Computed values

At the r2SCAN+rVV10 level, RbKCdI$_4$ [P2$_1$/m] shows a closest Cd–I contact distance of 2.78 angstrom, a closest K–I contact distance of 3.51 angstrom and a closest Rb–I contact distance of 3.60 angstrom.
According to r2SCAN, Sr$_3$Cu$_2$In$_4$ [C2/m] has a closest Cu–In contact distance of 2.74 angstrom, a closest Sr–In contact distance of 3.26 angstrom and a closest Sr–Cu contact distance of 3.31 angstrom.
According to r2SCAN, BaSr12Ca5 [C2/m] has a closest Sr–Ca contact distance of 4.12 angstrom, a NN Sr–Sr separation of 4.18 angstrom and a closest Ba–Ca contact distance of 4.22 angstrom.
According to r2SCAN, Mn$_3$O(PO$_4$)$_3$ [P2$_1$/m] has a closest P–O contact distance of 1.50 angstrom and a closest Mn–O contact distance of 1.85 angstrom.
According to r2SCAN, TiRhAl$_5$ [P4/mmm] has a closest Rh–Al contact distance of 2.48 angstrom, a NN Al–Al separation of 2.77 angstrom and a closest Ti–Al contact distance of 2.81 angstrom.
According to r2SCAN+U, Ba$_3$FeSn$_2$O$_9$ [P$\bar{3}$m1] has a closest Fe–O contact distance of 1.99 angstrom, a closest Sn–O contact distance of 2.05 angstrom and a closest Ba–O contact distance of 2.85 angstrom.
At the r2SCAN level, PtAu2Sn6 [P-31m] shows a closest Pt–Sn contact distance of 2.69 angstrom and a closest Au–Sn contact distance of 2.75 angstrom.
According to r2SCAN+U, CsTi3Si2O(PO4)6 [C2/c] has a closest P–O contact distance of 1.49 angstrom, a closest Si–O contact distance of 1.59 angstrom, a closest Ti–O contact distance of 1.92 angstrom and a closest Cs–O contact distance of 3.33 angstrom.